First-principles data

Y2CoIrAl (Imm2) | r²SCAN | Y local moment -0.06 μ_B | Co local moment 1.22 μ_B | Ir local moment 0.11 μ_B
C24H32N8O6S2 (P-1) | r²SCAN+rVV10 shifted to the HSE06 gap | long-wavelength index of refraction 1.72 | ε∞ 2.96 | refractive index at a wavelength of 589 nm 1.76 | optical birefringence (λ → ∞) 0.208 | refractive-index anisotropy at 589 nm 0.246 | Abbe number (νd) 23